Calculated properties

[r²SCAN+rVV10] Sn(SCN)2 (tin(II) thiocyanate) (space group P-1, #2): vibrational free energy (50 K) = 83 meV/atom, vibrational free energy (100 K) = 78 meV/atom, vibrational free energy (200 K) = 61 meV/atom, vibrational free energy (298 K) = 36 meV/atom, vibrational free energy (600 K) = -76 meV/atom, vibrational free energy (1000 K) = -277 meV/atom
[r2SCAN] AgNi(SO4)2 (space group P-1): volume = 12.1 Å³ per atom
[r²SCAN+rVV10] BaSrMgAsP (space group Cmc21, #36): mean Bader basin volume (Ba) = 30.2 Å³, mean Bader basin volume (Sr) = 19.5 Å³, mean Bader basin volume (Mg) = 7.3 Å³, mean Bader basin volume (As) = 47.7 Å³, mean Bader basin volume (P) = 40.5 Å³
[r²SCAN+rVV10] C10H10Cl10Cu3N2 (space group P-1): electrons per atom (filled shells, N 2p) = 3.0, band centre from the valence band top (filled shells, N 2p) = -6.91 eV, electrons per atom (filled shells, H 1s) = 0.6, band centre from the valence band top (filled shells, H 1s) = -6.65 eV, electrons per atom (filled shells, Cu 3d) = 9.4, band centre from the valence band top (filled shells, Cu 3d) = -2.00 eV
[r2SCAN] Mg5PtAu2 (space group Pbam, #55): mean Bader basin volume (Mg) = 6.2 Å³, mean Bader basin volume (Pt) = 39.0 Å³, mean Bader basin volume (Au) = 36.6 Å³
[r2SCAN] LiB6C (space group Amm2, #38): largest longitudinal e = 0.29 C/m², largest longitudinal d = 0.9 pC/N, largest shear d = 1.9 pC/N, size of hydrostatic d = 0.2 pC/N, largest longitudinal g = 14.2 mV m/N, largest thickness coupling k2 = 0.3 %
[r2SCAN] Eu2HoTaO6 (space group P21/c), at 600 K: cubic forces at classical thermal displacements percent of harmonic = 23, four phonon percent of heat carrying phonons scattering = 13, tunnelling percent of conductivity = 26
[r2SCAN] YScRh4 (space group F-43m, #216) (remark: metallic, and in good metals electrons carry most of the heat): bulk over shear modulus = 2.52, longitudinal sound speed = 5.50 km/s, transverse sound speed = 2.80 km/s, mean sound speed = 3.14 km/s, Debye temperature = 365 K, minimum lattice thermal conductivity = 0.94 W/(m K)